[r²SCAN] Y5CuAu4 (P4/mmm): bare conduction-electron plasma energy Ep = 4.99 eV, lowest principal unscreened plasma frequency = 4.43 eV, lowest plasmon energy = 12.04 eV, plasmonic FOM (−Re ε/Im ε) at 633 nm = 0.64, fraction of incident sunlight absorbed by an opaque specimen = 38 %, T_lum (film thickness 10 nm) = 54 %